Simulation summary

formula & symmetry & theory & absorption of a small sphere in water (400 to 700 nm) [μm²/μm³] & absorption of a small sphere in water (700 to 1350 nm) [μm²/μm³] \\
\hline
Ti3AlN & Pm-3m & DFT-r2SCAN & 12 & 6.2 \\